Simulation summary

formula; symmetry; case; method; result
Tl2PbPaBr8; P2/m; -; r²SCAN+rVV10; "splitting between the top valence band and the next same-spin band 1.16 eV; separation of the valence-band edges of the two spin channels 1.17 eV"
Ba2AmMoO6; No. 12; -; r²SCAN+U; enthalpy of formation -2.90 eV/atom
CsCu2Sb; No. 12; (001) surface; r²SCAN+rVV10; surface energy σ 0.16 J m⁻²
Sr3Au3Ge2; No. 63; -; DFT (r2SCAN); "EFG Vzz (Ge) -8.23 ×10²¹ V/m²; asymmetry parameter η of the Ge EFG tensor 0.77; absolute value of eQV_zz/h at the germanium nucleus 39.0 MHz; highest-frequency Ge NQR line 6.17 MHz"